When Si3Ge5 (space group Pmm2) is calculated with Tersoff (force field), the unit-cell volume (8 atoms) is 172.8 Å³.